Computed values

HfNiAl (P-62m) | r2SCAN meta-GGA | unit cell volume (9 atoms): 138.9 Å³
BaMo6S8 (R-3) | r2SCAN meta-GGA | unit cell volume (hexagonal axes): 905.4 Å³ | number of atoms in the cell: 45
Ge2O8SiSn (P2/m) | MACE-MPA-0 (machine-learned potential) | unit cell volume: 119.9 Å³ | number of formula units Z: 1
AlN2Sc3 (P63/mmc) | DFT (PBEsol) | unit cell volume: 170.9 Å³ | number of formula units Z: 2 | volume per atom: 14.24 Å³
BaIr (Pm-3m) | DFT (PBE) | unit cell volume: 53.62 Å³ | number of atoms in the cell: 2 | volume per atom: 26.81 Å³
siegenite (CoNi2S4) | DFT-LDA | unit cell volume: 770.7 Å³ | number of formula units Z: 8 | volume per atom: 13.76 Å³
MnO8P2V (P21/m) | r2SCAN+U | unit cell volume: 283.9 Å³ | number of atoms in the cell: 24 | volume per atom: 11.83 Å³
Al3Co2Fe3 (R3m) | MACE-MPA-0 (machine-learned potential) | unit cell volume (hexagonal axes, 24 atoms): 282.3 Å³
cubic perovskite barium iridate | BEEF-vdW | unit cell volume (5 atoms): 67.95 Å³
Ag2BaGa3 (P6/mmm) | DFT (PBEsol) | unit cell volume (Z = 1): 124.6 Å³
S4SnZr (Imma) | DFT (PBEsol) | unit cell volume (Z = 4): 554.3 Å³
AsLaNZn (R3m) | SOGGA | unit cell volume (hexagonal axes): 238.2 Å³ | number of atoms in the cell: 12